DFT results

Q: What does PET-MAD-S 1.6+D3(BJ) (machine-learned potential) give for orthorhombic Cs$_2$HgSe$_2$ (#55)?
A: The cell volume (Z = 2) is 402.4 Å³.

Task: estimate the r²SCAN result for cubic Ag$_4$Cu$_6$F$_{19}$ (#197).
Answer: cell volume (58 atoms) 761.5 Å³

Task: estimate the WC result for AgCuCdSiSe4 (I-4).
Answer: cell volume 375.2 Å³ and number of formula units Z 2

Task: estimate the BEEF-vdW result for orthorhombic MgLaCuZn (#44).
Answer: cell volume 175.3 Å³ and number of atoms in the cell 8

Task: estimate the DFT-LDA result for Al2P (P-3m1).
Answer: cell volume (Z = 2) 98.09 Å³

Q: What does PET-OMAD-S (machine-learned potential) give for cubic V$_3$Zn$_2$N (#213)?
A: The cell volume is 273.3 Å³ and the number of atoms in the cell is 24.

Q: What does HISS give for rock salt USb?
A: The cell volume is 267.0 Å³ and the number of formula units Z is 4.

Q: What does r²SCAN give for KCu2P (I41/amd)?
A: The cell volume (16 atoms) is 377.8 Å³ and the volume per atom is 23.61 Å³.